First-principles data

trigonal BaRuTeO6 [P312, trigonal] | HSE06 | calculated band gap 2.2 eV
orthorhombic LuTc4Ge2 [Cmmm, orthorhombic] | r2SCAN | calculated band gap 0.0 eV